Calculated properties

compound & symmetry & functional & result \\
\hline
W3MoS4Te4 & P3m1, no. 156 & r²SCAN+D3(BJ) & cell volume 254.4 Å³; number of formula units Z 1; volume per atom 21.20 Å³ \\
gamma-titanium monohydride & P42/mmc, no. 131 & PBE+rVV10L & cell volume (Z = 2) 39.68 Å³ \\
InGaAlP3 & Imm2, no. 44 & PET-OMAD-S (machine-learned potential) & cell volume (12 atoms) 262.7 Å³; volume per atom 21.89 Å³ \\
Li8PtO6 & R-3 & r2SCAN meta-GGA & cell volume (hexagonal axes, Z = 3) 378.6 Å³ \\
CaSc2Zn6 & P6/mmm & SG4 & cell volume 159.7 Å³; number of formula units Z 1; volume per atom 17.74 Å³ \\
Ti3TeSe & Cmcm, no. 63 & r²SCAN+D3(BJ) & cell volume 406.9 Å³; number of formula units Z 4 \\
Sr2Y2AgAuSe6 & Amm2, no. 38 & r²SCAN+SOC & cell volume (Z = 2) 614.8 Å³ \\
Ca2PdPtGe6 & Amm2 & HSE06 hybrid DFT & cell volume (20 atoms) 396.6 Å³ \\